Computed values

We ran r2SCAN on PuCeO5 in #15 and found that its magnitude of the Pu spin magnetic moment with spin-orbit coupling is 1.62 μB and its spin contribution to the total magnetic moment with SOC is 1.86 μB per formula unit.
When ZrCa3Si2O9 in #14 is calculated with BLYP, the formation energy from the elements is -3.27 eV atom⁻¹.
We ran r2SCAN on amorphous (SiO2)0.707(Sc2O3)0.116(Y2O3)0.104(TiO2)0.073 (remark: a learned potential made the glass) and found that its formation energy per atom is -3.198 eV atom⁻¹.
When a (001)-oriented film of PbF3 (about 9 Å thick, with Br for the outermost F) is calculated with MVS, the calculated minimum direct energy gap is 2.957 eV.
When Mg4MnNi7 in Cmm2 (close pair) is calculated with HISS, the density of states within about 0.4 eV of the Fermi energy is 0.300 states/eV per atom and the highest spin moment of any atom is 4.000 μB.
We ran r2SCAN on Cr3Ru2HgGe in P4/nmm and found that its ρ is 10.02 g/cm³, its E_compound − E_competing phases is 288 meV per atom, its cohesive energy of the solid is 3.80 eV atom⁻¹ and its density of states at the Fermi level is 0.68 per eV per atom.
When Al5Sb3As2 in #8 (+2.25% biaxial strain in the (001) plane) is calculated with SevenNet-0 (machine-learned potential), the lowest zone-center optical phonon frequency (negative if imaginary) is 66.88 1/cm.
We ran HSE06 on Pt2PdSe3 in #49 and found that its calculated minimum direct band gap is 0.82 eV, its calculated band gap with SOC is 0.48 eV, its ρ is 10.31 g/cm³ and its E_compound − E_competing phases is 106 meV per atom.
When Al2In3P3Sb2 in #44 is calculated with mBEEF, the average volume per atom is 26.8 A^3/atom.
We ran r²SCAN+U shifted to the HSE06 gap on TiCoNa2F8 in #65 and found that its static refractive index n(0) is 1.50, its high-frequency dielectric constant is 2.26, its n(589 nm) is 1.52, its static electronic birefringence is 0.062, its birefringence at 589 nm is 0.074 and its Abbe number (νd) is 36.
When PtRh3La2 in #166 is calculated with r2SCAN (remark: metallic, and in good metals electrons carry most of the heat), the κel at 300 K from the Wiedemann–Franz relation is 17 W/m·K, the Pugh's ratio B/G is 3.04, the speed of longitudinal sound waves is 4.34 km s⁻¹, the transverse sound velocity is 2.08 km s⁻¹, the mean sound speed is 2.34 km s⁻¹, the Debye temp. is 261 K and the κ_min is 0.66 W/m·K.
We ran r²SCAN+rVV10 on TaSn2O6 in #15 and found that its formation energy from the elements is -2.37 eV atom⁻¹.